DFT results

GaBAl4N6 (Cm) / DFT-r2SCAN / average bond length from Ga to its 4 closest atoms 1.932 Å / average bond length from B to its 4 closest atoms 1.651 Å